According to r²SCAN, YB2C2 (P4/mbm, no. 127) has a r2SCAN Fermi-surface spread of the superconducting gap Δ_k, including any spin-orbit correction of 31 %, a clean-limit London penetration depth (r2SCAN, with any spin-orbit correction) of 46 nm, a clean-limit coherence length (r2SCAN, with any SOC correction) of 262 nm, a product λ⟨ω²⟩ of EPC constant and mean square phonon frequency in r2SCAN, with any SOC correction of 1471 meV² and a logarithmic moment ω_log of the Eliashberg spectral function at the r2SCAN level, after any spin-orbit correction of 39.0 meV.
At the r²SCAN level, AlB2 (P6/mmm, no. 191) shows a r2SCAN Fermi-surface spread of the superconducting gap Δ_k, including any spin-orbit correction of 99 %, a clean-limit London penetration depth (r2SCAN, with any spin-orbit correction) of 26 nm, a clean-limit coherence length (r2SCAN, with any SOC correction) of 520 nm, a product λ⟨ω²⟩ of EPC constant and mean square phonon frequency in r2SCAN, with any SOC correction of 1621 meV² and a logarithmic moment ω_log of the Eliashberg spectral function at the r2SCAN level, after any spin-orbit correction of 47.2 meV.